Computed values

TlIrCrO6 in P312 / BLYP (remark: doubtful) / net magnetic moment: 0.39 μB per formula unit
Mn$_2$IrSn in F$\bar{4}$3m, no. 216 / hybrid DFT (HSE06) (remark: not the ground state) / total magnetic moment: 9.00 μB/formula unit
Mo$_5$Ge$_3$ in P6$_3$/mcm, no. 193 / vdW-DF-cx / magnetic moment: 0.00 μB per formula unit
LiRh2Sb in Fm-3m / r²SCAN+rVV10 / total magnetic moment: 0.00 μB per formula unit
BaVO$_3$ in P2$_1$/m, no. 11 / BEEF-vdW (remark: another spin order may be lower) / magnetic moment: 1.0 μB per formula unit
Na3PbNb4O12 in Im-3 / DFT (r2SCAN) / magnetic moment per formula unit: 0.00 μB
Ru$_2$HfIn in Fm$\bar{3}$m, no. 225 / DFT (r2SCAN) / total magnetic moment: 0.00 μB per formula unit
LaMnNi$_4$ in P6/mmm, no. 191 / DFT (PBE) / magnetic moment per formula unit: 0.00 μB
Ru$_2$CoNi$_2$Al$_3$ in R3m, no. 160 / DFT (r2SCAN) (remark: another spin order may be lower) / total spin moment per formula unit: 2.85 μB
PdSb$_2$O$_6$ in P4$_2$/mnm, no. 136 / DFT (r2SCAN) / net moment per formula unit: 0.00 μB
GeFe2O4 in Fd-3m / PW91 (remark: other calculations of this phase find no net moment) / net moment per formula unit: 8.00 μB
U$_2$CrN$_3$ in Immm, no. 71 / TM (remark: doubtful; other calculations of this phase find no net moment) / magnetic moment: 1.96 μB per formula unit